Simulation summary

Crystal; Symmetry; Theory; Calculated E_g [eV]
GdYAl6; P-6m2; DFT-r2SCAN; 0.00
tetragonal SnGdN; P4/nmm; DFT-PBEsol; 0.00